CoTaTe5 (Cmcm) by r²SCAN+rVV10 => cobalt 3d density of states at the Fermi energy per eV per cobalt atom 0.55, tantalum 5d density of states at the Fermi energy per eV per tantalum atom 0.39, tellurium 5s density of states at the Fermi energy per eV per tellurium atom 0.009, tellurium 5p density of states at the Fermi energy per eV per tellurium atom 0.34